First-principles data

formula; space group; case; functional; remark; result
KTP-type KSnO(PO₄); -; Sn on the K site, 4a site (0.13, 0.78, 0.26), most favorable growth conditions for the defect; r²SCAN with HSE06 band edges; further charges may be stable; "formation energy E_f of the defect with charge +3 for a Fermi level at the top of the valence band -3.44 eV; formation energy E_f of the defect with charge +2 for a Fermi level at the top of the valence band -3.39 eV; formation energy E_f of the defect with charge +1 for a Fermi level at the top of the valence band -2.67 eV"
Cu₃Ta₇O₁₉; P6₃/m, hexagonal; O vacancy, lattice site 4e (0, 0, 0.16), growth environment where the defect forms most readily; r²SCAN with HSE06 band edges; further charges may be stable; "formation energy E_f of the defect with charge +2 for a Fermi level at the top of the valence band -0.08 eV; formation energy E_f of the defect with charge +1 for a Fermi level at the top of the valence band 1.42 eV; formation energy E_f of the defect with charge 0 for a Fermi level at the top of the valence band 3.19 eV"
SiB₃; Imma, orthorhombic; As substituting for Si, 8i site, fractional coordinates 0.23, 0.25, 0.56, growth regime where this defect forms most readily; r²SCAN with HSE06 band edges; -; "formation energy E_f of the defect with charge +1 for a Fermi level at the top of the valence band -0.35 eV; formation energy E_f of the defect with charge 0 for a Fermi level at the top of the valence band 1.57 eV"
half-Heusler TiPtGe; F-43m; Si on Ge's site, in the growth that favours it most; r²SCAN with HSE06 band edges; -; formation energy E_f of the defect with charge 0 for a Fermi level at the top of the valence band 0.01 eV
brannerite-type MgV₂O₆; -; vanadium vacancy, in the growth regime where the defect forms most readily; r²SCAN with HSE06 band edges; -; "formation energy E_f of the defect with charge -4 for a Fermi level at the top of the valence band 17.65 eV; formation energy E_f of the defect with charge -5 for a Fermi level at the top of the valence band 22.25 eV"
BaBi₂B₄O₁₀; P2₁/c, monoclinic; Ba vacancy, in the growth regime where the defect forms most readily; r²SCAN with HSE06 band edges; further charges may be stable; "formation energy E_f of the defect with charge +4 for a Fermi level at the top of the valence band 2.52 eV; formation energy E_f of the defect with charge +2 for a Fermi level at the top of the valence band 2.86 eV; formation energy E_f of the defect with charge +1 for a Fermi level at the top of the valence band 3.75 eV; formation energy E_f of the defect with charge 0 for a Fermi level at the top of the valence band 4.42 eV; formation energy E_f of the defect with charge -1 for a Fermi level at the top of the valence band 4.49 eV; formation energy E_f of the defect with charge -2 for a Fermi level at the top of the valence band 5.79 eV"
TlDySe₂; R3̄m, rhombohedral; interstitial Se, in the growth regime where the defect forms most readily; r²SCAN+rVV10 with HSE06 band edges; further charges may be stable; "formation energy E_f of the defect with charge 0 for a Fermi level at the top of the valence band 1.75 eV; formation energy E_f of the defect with charge -1 for a Fermi level at the top of the valence band 2.35 eV; formation energy E_f of the defect with charge -2 for a Fermi level at the top of the valence band 3.14 eV"
RbSmO₂; R3̄m, rhombohedral; Cl substituting for O, in the growth regime where the defect forms most readily; r²SCAN with HSE06 band edges; further charges may be stable; formation energy E_f of the defect with charge 0 for a Fermi level at the top of the valence band 3.78 eV
X2-Lu₂SiO₅; C2/c, monoclinic; P substituting for Si, in the growth regime where the defect forms most readily; r²SCAN with HSE06 band edges; further charges may be stable; "formation energy E_f of the defect with charge +1 for a Fermi level at the top of the valence band -3.54 eV; formation energy E_f of the defect with charge -1 for a Fermi level at the top of the valence band 6.96 eV"
InSb; -; Cr interstitial, in the growth regime where the defect forms most readily; r²SCAN+rVV10 with HSE06 band edges; further charges may be stable; "formation energy E_f of the defect with charge +3 for a Fermi level at the top of the valence band 1.80 eV; formation energy E_f of the defect with charge +2 for a Fermi level at the top of the valence band 1.15 eV; formation energy E_f of the defect with charge +1 for a Fermi level at the top of the valence band 0.99 eV"
ordered Mg₀.₇₅Zn₀.₂₅O; Cm, monoclinic; Li substituting for Mg, 2a site (0.25, 0, 0.92), most favorable growth conditions for the defect; r²SCAN with HSE06 band edges; further charges may be stable; "formation energy E_f of the defect with charge 0 for a Fermi level at the top of the valence band 1.28 eV; formation energy E_f of the defect with charge -1 for a Fermi level at the top of the valence band 2.80 eV"
Al₂Se₃; Cc, monoclinic; Ti substituting for Al, 4a site (0.03, 0.25, 0.5), most favorable growth conditions for the defect; r²SCAN+rVV10 with HSE06 band edges; -; "formation energy E_f of the defect with charge +1 for a Fermi level at the top of the valence band 0.10 eV; formation energy E_f of the defect with charge 0 for a Fermi level at the top of the valence band 1.18 eV; formation energy E_f of the defect with charge -1 for a Fermi level at the top of the valence band 3.35 eV; formation energy E_f of the defect with charge -2 for a Fermi level at the top of the valence band 6.37 eV; formation energy E_f of the defect with charge -3 for a Fermi level at the top of the valence band 9.60 eV"